r²SCAN+rVV10 predicts that a hexagonal BN(0001)/fcc Ag(111) stack (remark: this method missed its lab check) has a normal component of the film's electronic dielectric tensor of 2.72.